First-principles data

According to PET-MAD, on structures that it relaxed and DFT didn't, the U2SbTe(001) surface in No. 123 (remark: on the USb side of (001), next to Sb and U) has a barrier to splitting gaseous N2 by a learned potential, which relaxed the structures of 0.87 eV, a barrier to splitting adsorbed N2 by a learned potential, which relaxed the structures of 2.04 eV, a transition-state energy for splitting N2 by a learned potential, which relaxed the structures of 0.87 eV and an energy of N2's fragments side by side by a learned potential, which relaxed the structures of -0.44 eV.